DFT results

At the r2SCAN level, Cu3NiS4 (I-42m) shows a mean atomic volume of 17.1 Å^3/atom.

At the MACE-MPA-0 (machine-learned potential) level, ZnCu2GeSeSTe2 (Cm, no. 8) (on the lattice of Cu2ZnSiSeSTe2) shows a lowest zone-center optical phonon frequency (negative if imaginary) of 53.56 cm-1.

According to r2SCAN, WNb4Si3 (I4/mcm, no. 140) has a Si–Si nearest-neighbor distance of 2.53 angstrom, a W–W nearest-neighbor distance of 2.53 angstrom, a W–Si nearest-neighbor distance of 2.60 angstrom and a Nb–Si nearest-neighbor distance of 2.65 angstrom.

At the LDA level, Pb3Te4 (R-3m, no. 166) shows a mean atomic volume of 32.0 Å^3/atom.

According to r2SCAN, SnTiZrPbO6 (R3m, no. 160) has an electronic dielectric permittivity ε_el (r2SCAN meta-GGA) of 5.99.

According to r²SCAN+rVV10, CrGeOS (R3m, no. 160) has a ρλ along the worst axis of 238 ×10⁻¹⁶ Ω m².

At the r²SCAN+rVV10, corrected for spin-orbit coupling level, Pt2Ce (Fd-3m, no. 227) shows a formation energy from the elements of -1.08 eV per atom.

At the HSE06 + SOC level, n-type carriers in Hf2ZnSrN4 (Cmcm, no. 63) shows a peak thermoelectric power factor per relaxation time at 300 K of 4.0 ×10¹⁰ W/(m K² s), a peak thermoelectric power factor per relaxation time at 600 K of 11 ×10¹⁰ W/(m K² s) and a peak thermoelectric power factor per relaxation time at 900 K of 21 ×10¹⁰ W/(m K² s).

According to r²SCAN+U, Sr2BiCoO6 (I4/m) has a convex hull distance ΔE_hull of 36 meV/atom, a density of 6.80 g/cc and a spin-orbit-corrected formation energy per atom of -1.961 eV per atom.

According to r²SCAN+U, FeCoCaF6 (P42nm, no. 102) has a Co 3d PDOS per atom integrated over occupied states of 7.1, a cobalt 3d band centre (filled states only, valence band top at zero) of -3.41 eV, a Fe 3d PDOS per atom integrated over occupied states of 6.1, an iron 3d band centre (filled states only, valence band top at zero) of -3.29 eV, a F 2p PDOS per atom integrated over occupied states of 5.8 and a fluorine 2p band centre (filled states only, valence band top at zero) of -5.10 eV.

According to r2SCAN, Zr3CoZn (C2/m) has a size of the Zn NMR quadrupolar coupling C_Q of 5.40 MHz and a frequency of the uppermost Zn NQR line of 1.55 MHz.

At the HSE06 level, PbSnZn2Sb4 (I-4, no. 82) shows a density of electronic states g(E) within roughly 0.2 eV on either side of the Fermi level of 0.014 states/eV per atom.